PBEsol predicts that hexagonal close-packed lanthanum metal has a N(E) within ~0.2 eV of EF of 1.775 states/eV per atom, a Drude ħω_p (rms average over x, y and z) of 5.305 eV, an unscreened plasma energy in the basal plane of 5.138 eV, a c-axis unscreened plasma energy of 5.624 eV, a (ρλ)_avg over directions of 8.302 10⁻¹⁶ Ω m² and a bulk resistivity × MFP, basal plane of 8.842 10⁻¹⁶ Ω m². PBEsol predicts that tetragonal YC2 in I4/mmm (+1.5% shear strain between [001] and [100]) has a N(E) within ~0.2 eV of EF of 0.255 states/eV per atom, a Fermi velocity averaged over the Fermi surface of 9.379 10⁵ m/s, a Drude ħω_p (rms average over x, y and z) of 7.074 eV, a (ρλ)_avg over directions of 10.09 10⁻¹⁶ Ω m², a strain energy Es of 0.016 meV/atom and a stress in shear of 0.051 GPa.